Crystal & Symmetry & Theory & Result \\
\hline
CoMn2Se4 & C2/m & r²SCAN+SOC & orbital moments (spins along b, Co) 0.051 μB \\
YHf3Fe8 & R3m & r²SCAN+SOC & orbital moments (spins along a, Y) -0.005 μB \\